Calculated properties

A (100) slab of cubic perovskite BiBaO3 (BiO2-terminated, with BaO beneath) was studied in DFT (r2SCAN), where its vacuum work function equals 4.6 eV.

Within DFT (r2SCAN), Mo7V2 (P-3m1, #164) is found to have a volume of 15 A^3/atom.